When GaTlO2 (I-42d) is calculated with r2SCAN+rVV10 (remark: with spin-orbit coupling), the energy above competing phases is 32 meV/atom.
We ran DFT (r2SCAN) on Ga5AuMg6 (Cmmm) and found that its unscreened plasma energy of free electrons is 8.90 eV, its least unscreened plasma energy over polarisations is 8.73 eV, its lowest plasmon is 13.12 eV, its plasmonic quality −ε1/ε2 at 633 nm is 5.3, its sunlight absorbed by an opaque piece is 12 % and its daylight through a 10 nm film is 36 %.